Calculated properties

r2SCAN+rVV10 run on Ca3In2Cl8 (R-3m) finished: cell volume V (hexagonal axes) = 1231 Å³, number of atoms in the cell = 39
hybrid DFT (HSE06) run on SrHg2In2 (I4/mmm) finished: conventional cell volume = 274.0 Å³, number of atoms in the cell = 10, volume per atom = 27.40 Å³
DFT (r2SCAN) run on BaS (Pm-3m) finished: conventional cell volume (2 atoms) = 56.40 Å³
DFT (PBEsol) run on tetragonal NaP2RbZn2 (P4mm, no. 99) finished: conventional cell volume (6 atoms) = 132.8 Å³
DFT (r2SCAN) run on orthorhombic Fe4MnPt3 (Pmmm, no. 47) finished: unit-cell volume (8 atoms) = 110.9 Å³
DFT (r2SCAN) run on 1T-platinum ditelluride finished: unit cell volume = 78.22 Å³, number of formula units Z = 1
r2SCAN+rVV10 run on orthorhombic AgAuS (Cmcm, no. 63) finished: unit cell volume = 242.5 Å³, number of atoms in the cell = 12
hybrid DFT (HSE06) run on tetragonal Hg3Mg2Te5 (I-4m2, no. 119) finished: volume of the unit cell = 693.8 Å³, number of formula units Z = 2
r2SCANh run on trigonal Fe9NbO16 (P3m1, no. 156) finished: unit cell volume (Z = 1) = 282.1 Å³
DFT (r2SCAN) run on Li5(B2H7)2(BH4)3 (P21/c) finished: cell volume V = 1256 Å³, number of atoms in the cell = 152
MACE-MPA-0 (machine-learned potential) run on tetragonal Ir2Mo5Nb (P-4m2, no. 115) finished: unit cell volume = 124.7 Å³, number of atoms in the cell = 8
PET-MAD-S 1.6 (machine-learned potential) run on Ir7Hg (Fm-3m) finished: conventional cell volume (Z = 4) = 474.7 Å³, volume per atom = 14.83 Å³
DFT (PBEsol) run on rhombohedral lithium antimonate (R-3, no. 148) finished: conventional cell volume (hexagonal axes) = 342.0 Å³, number of formula units Z = 6
PET-OMAD-S (machine-learned potential) run on K2AuBi (Cmcm) finished: cell volume V (16 atoms) = 547.1 Å³
DFT (r2SCAN) run on Ni5Ge (C2/m) finished: unit-cell volume (12 atoms) = 130.4 Å³
DFT (PBEsol) run on tetragonal CsNa2PSe4 (I-42m, no. 121) finished: unit cell volume = 485.7 Å³, number of formula units Z = 2, volume per atom = 30.35 Å³